{"compound": "orthorhombic CaMgCu10", "space_group": "Pmmm", "method": "DFT-r2SCAN", "shear modulus [GPa]": 48, "Young's modulus [GPa]": 125}